Crystal; Symmetry; System; Functional; Remark; Result
CdGa4Sb4S; R3m, No. 160; electrons in the conduction band; HSE06 + SOC; -; maximum power factor divided by relaxation time at 300 K with a Seebeck coefficient magnitude of at least 100 μV/K 0.96 ×10¹⁰ W/(m K² s)
SrCaLaBiO6; Pc, No. 7; electrons in the conduction band; HSE06 + SOC; -; maximum power factor divided by relaxation time at 300 K with a Seebeck coefficient magnitude of at least 100 μV/K 4.4 ×10¹⁰ W/(m K² s)
Ba(H2PO2)2; Ccce, No. 68; electrons in the conduction band; HSE06 + SOC; -; maximum power factor divided by relaxation time at 600 K with a Seebeck coefficient magnitude of at least 100 μV/K 10 ×10¹⁰ W/(m K² s)
AgAlGeTe4; I-4, No. 82; free holes; r²SCAN + SOC; The undoped crystal's own electrons and holes change the coefficient by 10 μV/K or more up to 10¹⁸ per cm³ at 600 K and up to 10¹⁹ at 900 K, and the second set's often at heavier doping and lower temperature too. Those values hang on the gap, and on giving electrons and holes the same relaxation time. r2SCAN usually makes a gap too narrow. HSE06 gives these bands a gap of 0.88 eV; "maximum power factor divided by relaxation time at 300 K with a Seebeck coefficient magnitude of at least 100 μV/K 3.4 ×10¹⁰ W/(m K² s); maximum power factor divided by relaxation time at 600 K with a Seebeck coefficient magnitude of at least 100 μV/K 24 ×10¹⁰ W/(m K² s)"
Au3P11; Cm; holes; r²SCAN + SOC; The undoped crystal's own electrons and holes change the coefficient by 10 μV/K or more up to 10¹⁸ per cm³ at 900 K, and the second set's often at heavier doping and lower temperature too. Those values hang on the gap, and on giving electrons and holes the same relaxation time. r2SCAN usually makes a gap too narrow. HSE06 gives these bands a gap of 1.06 eV; "maximum power factor divided by relaxation time at 300 K with a Seebeck coefficient magnitude of at least 100 μV/K 2.8 ×10¹⁰ W/(m K² s); maximum power factor divided by relaxation time at 600 K with a Seebeck coefficient magnitude of at least 100 μV/K 7.1 ×10¹⁰ W/(m K² s); maximum power factor divided by relaxation time at 900 K with a Seebeck coefficient magnitude of at least 100 μV/K 15 ×10¹⁰ W/(m K² s)"
LiLaGe2; Pnma; electrons; HSE06 + SOC; -; "largest ratio of power factor to scattering time at 600 K 0.26 ×10¹⁰ W/(m K² s); largest ratio of power factor to scattering time at 900 K 1.7 ×10¹⁰ W/(m K² s)"
La3YS6; R-3, No. 148; free holes; HSE06 + SOC; -; largest ratio of power factor to scattering time at 300 K 7.3 ×10¹⁰ W/(m K² s)
HfCoP; Pnma, No. 62; free holes; HSE06 + SOC; -; "largest ratio of power factor to scattering time at 300 K 10 ×10¹⁰ W/(m K² s); largest ratio of power factor to scattering time at 600 K 10 ×10¹⁰ W/(m K² s); largest ratio of power factor to scattering time at 900 K 5.0 ×10¹⁰ W/(m K² s)"
perovskite LiNiH3; -; free holes; HSE06 + SOC; -; largest ratio of power factor to scattering time at 300 K 0.11 ×10¹⁰ W/(m K² s)
RbLu(SO4)2; P2/c, No. 13; free holes; r²SCAN + SOC; The holes are so heavy that they may hop rather than move in bands, which the calculation assumes; "largest ratio of power factor to scattering time at 300 K 5.0 ×10¹⁰ W/(m K² s); largest ratio of power factor to scattering time at 600 K 5.6 ×10¹⁰ W/(m K² s)"
CuScZrSe4; Imma; electrons; r²SCAN + SOC; The undoped crystal's own electrons and holes change the coefficient by 10 μV/K or more up to 10¹⁹ per cm³ at 300 K, up to 10²⁰ at 600 K and up to 10²⁰ at 900 K, and the second set's often at heavier doping and lower temperature too. Those values, of which some even have their sign reversed, hang on the overlap, and on giving electrons and holes the same relaxation time. r2SCAN can close a real gap. HSE06 gives these bands a gap of 0.31 eV; "largest ratio of power factor to scattering time at 300 K 5.3 ×10¹⁰ W/(m K² s); largest ratio of power factor to scattering time at 600 K 19 ×10¹⁰ W/(m K² s); largest ratio of power factor to scattering time at 900 K 36 ×10¹⁰ W/(m K² s)"
BaUSi2O8; Cmcm, No. 63; free holes; r²SCAN + SOC; The holes are so heavy that they may hop rather than move in bands, which the calculation assumes; "largest ratio of power factor to scattering time at 300 K 6.6 ×10¹⁰ W/(m K² s); largest ratio of power factor to scattering time at 600 K 6.7 ×10¹⁰ W/(m K² s); largest ratio of power factor to scattering time at 900 K 5.9 ×10¹⁰ W/(m K² s)"
Ba6Y2W3O18; R-3m, No. 166; free holes; r²SCAN + SOC; -; "largest ratio of power factor to scattering time at 300 K 22 ×10¹⁰ W/(m K² s); largest ratio of power factor to scattering time at 600 K 32 ×10¹⁰ W/(m K² s); largest ratio of power factor to scattering time at 900 K 34 ×10¹⁰ W/(m K² s)"
Cu2HgGeTeS3; Cm, No. 8; electrons in the conduction band; HSE06 + SOC; -; "largest ratio of power factor to scattering time at 300 K 2.3 ×10¹⁰ W/(m K² s); largest ratio of power factor to scattering time at 600 K 8.1 ×10¹⁰ W/(m K² s); largest ratio of power factor to scattering time at 900 K 17 ×10¹⁰ W/(m K² s)"
Ag2TiF6; P-31m; electrons; HSE06 + SOC; The electrons are so heavy that they may hop rather than move in bands, which the calculation assumes; "largest ratio of power factor to scattering time at 300 K 16 ×10¹⁰ W/(m K² s); largest ratio of power factor to scattering time at 600 K 13 ×10¹⁰ W/(m K² s); largest ratio of power factor to scattering time at 900 K 9.8 ×10¹⁰ W/(m K² s)"
Cu2O; P21/m, No. 11; electrons in the conduction band; HSE06 + SOC; -; "maximum power factor divided by relaxation time at 300 K with a Seebeck coefficient magnitude of at least 100 μV/K 2.0 ×10¹⁰ W/(m K² s); maximum power factor divided by relaxation time at 600 K with a Seebeck coefficient magnitude of at least 100 μV/K 8.0 ×10¹⁰ W/(m K² s)"
CaZrO3; R3c, No. 161; free holes; HSE06 + SOC; -; "largest ratio of power factor to scattering time at 300 K 32 ×10¹⁰ W/(m K² s); largest ratio of power factor to scattering time at 600 K 38 ×10¹⁰ W/(m K² s); largest ratio of power factor to scattering time at 900 K 39 ×10¹⁰ W/(m K² s)"
Sb2S3; R-3m; holes; r²SCAN + SOC; The undoped crystal's own electrons and holes change the coefficient by 10 μV/K or more up to 10¹⁸ per cm³ at 600 K and up to 10¹⁹ at 900 K, and the second set's often at heavier doping and lower temperature too. Those values hang on the gap, and on giving electrons and holes the same relaxation time. r2SCAN usually makes a gap too narrow. HSE06 gives these bands a gap of 0.70 eV; maximum power factor divided by relaxation time at 300 K with a Seebeck coefficient magnitude of at least 100 μV/K 25 ×10¹⁰ W/(m K² s)
CaSnO3; Cmcm; holes; r²SCAN + SOC; -; "largest ratio of power factor to scattering time at 300 K 33 ×10¹⁰ W/(m K² s); largest ratio of power factor to scattering time at 600 K 46 ×10¹⁰ W/(m K² s); largest ratio of power factor to scattering time at 900 K 48 ×10¹⁰ W/(m K² s)"
BaZrF6; P21/c, No. 14; electrons in the conduction band; HSE06 + SOC; The electrons are so heavy that they may hop rather than move in bands, which the calculation assumes; "largest ratio of power factor to scattering time at 300 K 5.3 ×10¹⁰ W/(m K² s); largest ratio of power factor to scattering time at 600 K 6.0 ×10¹⁰ W/(m K² s); largest ratio of power factor to scattering time at 900 K 5.5 ×10¹⁰ W/(m K² s)"
Sr4BiAsO; I4mm, No. 107; free holes; r²SCAN + SOC; -; "largest ratio of power factor to scattering time at 300 K 5.6 ×10¹⁰ W/(m K² s); largest ratio of power factor to scattering time at 600 K 10 ×10¹⁰ W/(m K² s); largest ratio of power factor to scattering time at 900 K 16 ×10¹⁰ W/(m K² s)"
K3V5O14; P31m, No. 157; free holes; HSE06 + SOC; -; "largest ratio of power factor to scattering time at 300 K 20 ×10¹⁰ W/(m K² s); largest ratio of power factor to scattering time at 600 K 25 ×10¹⁰ W/(m K² s); largest ratio of power factor to scattering time at 900 K 26 ×10¹⁰ W/(m K² s)"
Y3MgAlS7; P63, No. 173; electrons in the conduction band; HSE06 + SOC; -; "largest ratio of power factor to scattering time at 300 K 13 ×10¹⁰ W/(m K² s); largest ratio of power factor to scattering time at 600 K 19 ×10¹⁰ W/(m K² s); largest ratio of power factor to scattering time at 900 K 20 ×10¹⁰ W/(m K² s)"
SnTe; Pnma, No. 62; electrons in the conduction band; HSE06 + SOC; -; "maximum power factor divided by relaxation time at 600 K with a Seebeck coefficient magnitude of at least 100 μV/K 23 ×10¹⁰ W/(m K² s); maximum power factor divided by relaxation time at 900 K with a Seebeck coefficient magnitude of at least 100 μV/K 61 ×10¹⁰ W/(m K² s)"